DFT results

* Lu2In4O9 (space group P-3c1): r²SCAN hole mass in the heaviest direction 36.54 mₑ, holes' distance to the next band at their edge 0.00 eV, electrons' least distance to the next band, among the states near their edge 0.92 eV, holes' least distance to the next band, among the states near their edge 0.00 eV, distance from the electrons' edge to the other spin's 0.00 eV, distance from the holes' edge to the other spin's 0.00 eV
* ordered BSe₀.₅S₀.₅ (space group R3̄m, No. 166): r²SCAN hole mass in the heaviest direction 2.07 mₑ, density-of-states mass of the holes 1.15 mₑ, holes' distance to the next band at their edge 0.82 eV, holes' least distance to the next band, among the states near their edge 0.71 eV, limited density-of-states mass of the electrons 2.68 mₑ
* SrCd₂Br₆ (space group P3̄1m, No. 162): r²SCAN hole mass in the heaviest direction 5.45 mₑ, holes' distance to the next band at their edge 0.24 eV, electrons' least distance to the next band, among the states near their edge 0.79 eV, holes' least distance to the next band, among the states near their edge 0.00 eV, distance from the electrons' edge to the other spin's 0.00 eV, distance from the holes' edge to the other spin's 0.00 eV
* CdSiAs2 (space group Pna21): r2SCAN+rVV10 hole mass in the heaviest direction 1.28 mₑ, holes' distance to the next band at their edge 0.22 eV, electrons' least distance to the next band, among the states near their edge 0.23 eV, holes' least distance to the next band, among the states near their edge 0.13 eV, distance from the electrons' edge to the other spin's 0.00 eV, distance from the holes' edge to the other spin's 0.00 eV
* ilmenite-type NiMnO₃: r2SCAN+rVV10 hole mass in the heaviest direction 7.54 mₑ, holes' distance to the next band at their edge 0.10 eV, electrons' least distance to the next band, among the states near their edge 0.11 eV, holes' least distance to the next band, among the states near their edge 0.00 eV
* Sr2GeO4 (space group P21/c): r²SCAN hole mass in the heaviest direction 44.37 mₑ, holes' distance to the next band at their edge 0.01 eV, electrons' least distance to the next band, among the states near their edge 1.39 eV, holes' least distance to the next band, among the states near their edge 0.00 eV, distance from the electrons' edge to the other spin's 0.00 eV, distance from the holes' edge to the other spin's 0.00 eV
* GeF₂ (space group P2₁2₁2₁, No. 19): r²SCAN hole mass in the heaviest direction 2.64 mₑ, holes' distance to the next band at their edge 0.84 eV, electrons' least distance to the next band, among the states near their edge 0.00 eV, holes' least distance to the next band, among the states near their edge 0.46 eV, mean mass of the heavier carrier in r2SCAN 2.16 mₑ, ratio of the heavier carrier's mean mass to the lighter one's in r2SCAN 1.73
* Li₂CdGeO₄ (space group Pmn2₁, No. 31): r²SCAN hole mass in the heaviest direction 13.52 mₑ, holes' distance to the next band at their edge 0.00 eV, electrons' least distance to the next band, among the states near their edge 2.66 eV, holes' least distance to the next band, among the states near their edge 0.00 eV
* Ra3SnSeS3 (space group R3m): r2SCAN+rVV10 hole mass in the heaviest direction 0.65 mₑ, holes' distance to the next band at their edge 1.94 eV, electrons' least distance to the next band, among the states near their edge 0.00 eV, holes' least distance to the next band, among the states near their edge 1.78 eV
* Sn₂TeI₂ (space group R3̄m, No. 166): r²SCAN hole mass in the heaviest direction 0.62 mₑ, holes' distance to the next band at their edge 1.60 eV, electrons' least distance to the next band, among the states near their edge 0.34 eV, holes' least distance to the next band, among the states near their edge 1.36 eV, mean hole mass within the layers in r2SCAN 0.24 mₑ